Calculated properties

With r²SCAN, we obtain for the crystalline Ti3NbN4–a-HfSiO4 interface (remark: a learned potential made the glass; this method failed its lab check) a gate electrode EWF of 4.050 eV.
With r²SCAN, we obtain for crystalline HfYN2 on amorphous Al2O3 (remark: a learned potential made the glass; this method failed its lab check) a gate electrode EWF of 3.160 eV.
Calculations on the NiSr–a-Al2O3 interface with r²SCAN (remark: a learned potential made the glass; this method failed a lab check: effective work function on HfO₂) yield a gate electrode EWF of 3.340 eV.
With r²SCAN, we obtain for the largely disordered Ir3Tl–a-ZrO2 interface (remark: a learned potential made the glass; this method failed its lab check) a gate electrode EWF of 4.477 eV.
Calculations on the Ir3Zr–a-Al2O3 interface with r²SCAN (remark: a learned potential made the glass; this method failed a lab check: effective work function on HfO₂) yield a gate electrode EWF of 4.344 eV.
With r²SCAN, we obtain for the crystalline Hf3V–a-Al2O3 interface, interfacial oxygen 4.5 nm⁻² (remark: a learned potential made the glass; this method failed its lab check) a gate electrode EWF of 3.479 eV.
With r²SCAN, we obtain for the Ir3Co–a-HfSiO4 interface (remark: a learned potential made the glass; this method failed a lab check: effective work function on HfO₂) a gate electrode EWF of 5.13 eV.
Calculations on the crystalline Ta3Zr–a-HfSiO4 interface, interfacial oxygen 2 nm⁻² with r²SCAN (remark: a learned potential made the glass; this method failed its lab check) yield a gate electrode EWF of 3.818 eV.
Calculations on the largely disordered Mg3Hf–a-Al2O3 interface, interfacial oxygen 7 nm⁻² with r²SCAN (remark: a learned potential made the glass; this method failed its lab check) yield a gate electrode EWF of 3.397 eV.
Calculations on BeLa on amorphous SiO2 with r²SCAN (remark: a learned potential made the glass) yield a gate electrode EWF of 3.30 eV, a work function of the separated electrode of 2.65 eV and an unrelaxed work of adhesion of 2.92 J/m^2.
Calculations on the AlTl–a-Al2O3 interface with r²SCAN (remark: a learned potential made the glass; this method failed a lab check: effective work function on HfO₂) yield a gate electrode EWF of 3.63 eV.
Calculations on the crystalline W3Cd–a-Al2O3 interface with r²SCAN (remark: a learned potential made the glass; this method failed its lab check) yield a gate electrode EWF of 4.222 eV.